Calculated properties

ScTi₂ZnN (P4/mmm) | r²SCAN | mean net atomic charge of Sc from Bader analysis: 1.49 e | mean net atomic charge of Ti from Bader analysis: 1.18 e | mean net atomic charge of Zn from Bader analysis: -1.76 e | mean net atomic charge of N from Bader analysis: -2.08 e
Y₂Mn₄Cu₃C₃ (C2/c) | r²SCAN | mean net atomic charge of Y from Bader analysis: 1.72 e | mean net atomic charge of Mn from Bader analysis: 0.79 e | mean net atomic charge of Cu from Bader analysis: -0.64 e | mean net atomic charge of C from Bader analysis: -1.55 e
Sc3As2Te (I4/mmm) | r²SCAN | mean net atomic charge of Sc from Bader analysis: 1.63 e | mean net atomic charge of As from Bader analysis: -1.77 e | mean net atomic charge of Te from Bader analysis: -1.36 e
Ca₈IrIn₂ (C2/m) | r²SCAN | mean net atomic charge of Ca from Bader analysis: 1.20 e | mean net atomic charge of Ir from Bader analysis: -3.70 e | mean net atomic charge of In from Bader analysis: -2.93 e